First-principles data

When LaInTe2 (space group Amm2) is calculated with r²SCAN+rVV10 shifted to the HSE06 gap, the calculated absorption onset energy minus bandgap is 0.24 eV, the direct optical absorption coefficient α at λ = 589 nm is 50 per μm and the ideal solar cell efficiency η (thickness L = 0.5 μm, direct absorption) is 10.9 %. When NiRuS4 (space group P2_1/c) is calculated with r²SCAN shifted to the HSE06 gap, the calculated absorption onset energy minus bandgap is 0.44 eV, the optical absorption edge at 10 μm⁻¹ (direct transitions only) is 2.38 eV, the direct optical absorption coefficient α at λ = 589 nm is 1.3 per μm and the ideal solar cell efficiency η (thickness L = 0.5 μm, direct absorption) is 18.7 %. We ran r²SCAN+rVV10 shifted to the HSE06 gap on Cs2SrEuBi2 (space group P-4m2) and found that its calculated absorption onset energy minus bandgap is 0.50 eV, its optical absorption edge at 10 μm⁻¹ (direct transitions only) is 2.96 eV, its direct optical absorption coefficient α at λ = 589 nm is 4.5 per μm and its ideal solar cell efficiency η (thickness L = 0.5 μm, direct absorption) is 23.7 %. We ran r²SCAN+rVV10 shifted to the HSE06 gap on BaSr2Al2P4 (space group C2/m) and found that its calculated absorption onset energy minus bandgap is 0.32 eV, its optical absorption edge at 10 μm⁻¹ (direct transitions only) is 2.62 eV, its direct optical absorption coefficient α at λ = 589 nm is 4.6 per μm and its ideal solar cell efficiency η (thickness L = 0.5 μm, direct absorption) is 22.4 %. We ran r²SCAN+rVV10 shifted to the HSE06 gap on K3NbSe4 (space group Pnma) and found that its calculated absorption onset energy minus bandgap is 0.23 eV, its optical absorption edge at 10 μm⁻¹ (direct transitions only) is 3.01 eV, its direct optical absorption coefficient α at λ = 589 nm is 0.00 per μm and its ideal solar cell efficiency η (thickness L = 0.5 μm, direct absorption) is 5.8 %. When Cs2MgPo2 (space group Ibam) is calculated with r²SCAN+rVV10 shifted to the HSE06 gap, the calculated absorption onset energy minus bandgap is 0.33 eV, the optical absorption edge at 10 μm⁻¹ (direct transitions only) is 3.34 eV, the direct optical absorption coefficient α at λ = 589 nm is 0.00 per μm and the ideal solar cell efficiency η (thickness L = 0.5 μm, direct absorption) is 8.8 %. We ran r²SCAN+rVV10 shifted to the HSE06 gap on CsNbS4 (space group C2/c) and found that its calculated absorption onset energy minus bandgap is 0.07 eV, its optical absorption edge at 10 μm⁻¹ (direct transitions only) is 2.07 eV, its direct optical absorption coefficient α at λ = 589 nm is 12 per μm and its ideal solar cell efficiency η (thickness L = 0.5 μm, direct absorption) is 26.8 %. We ran r²SCAN+rVV10 shifted to the HSE06 gap on PdTeIBr (space group P-1) and found that its calculated absorption onset energy minus bandgap is 0.42 eV, its optical absorption edge at 10 μm⁻¹ (direct transitions only) is 1.51 eV, its direct optical absorption coefficient α at λ = 589 nm is 43 per μm and its ideal solar cell efficiency η (thickness L = 0.5 μm, direct absorption) is 18.7 %. We ran r²SCAN shifted to the HSE06 gap on Cu2ZnGeTeS3 (space group Cm) and found that its calculated absorption onset energy minus bandgap is 0.14 eV, its optical absorption edge at 10 μm⁻¹ (direct transitions only) is 2.16 eV, its direct optical absorption coefficient α at λ = 589 nm is 9.3 per μm and its ideal solar cell efficiency η (thickness L = 0.5 μm, direct absorption) is 29.4 %. When Li2LaNpTe4 (space group P2/m) is calculated with r²SCAN+rVV10 shifted to the HSE06 gap, the calculated absorption onset energy minus bandgap is 0.35 eV, the optical absorption edge at 10 μm⁻¹ (direct transitions only) is 2.32 eV, the direct optical absorption coefficient α at λ = 589 nm is 6.0 per μm and the ideal solar cell efficiency η (thickness L = 0.5 μm, direct absorption) is 22.0 %.